Simulation summary

We ran GGA-PBEsol on BaSb₂Bi [C2/m] and found that its unit-cell volume (Z = 4) is 560.5 Å³. We ran GGA-PBEsol on RbCaSb [P4/nmm] and found that its unit-cell volume (Z = 2) is 238.8 Å³. When Cs2Pd3Se4 [Fmmm] is calculated with HSEsol, the unit-cell volume (36 atoms) is 1026 Å³. When BaNiF6 [R-3m] is calculated with LDA, the unit-cell volume (hexagonal axes, 24 atoms) is 300.5 Å³ and the volume per atom is 12.52 Å³.